Calculations on monoclinic Hf6C3O2N (space group C2/m, #12) with DFT (r2SCAN) yield an average QTAIM charge of Hf of 1.98 e, an average QTAIM charge of C of -2.28 e, an average QTAIM charge of O of -1.52 e and an average QTAIM charge of N of -1.99 e.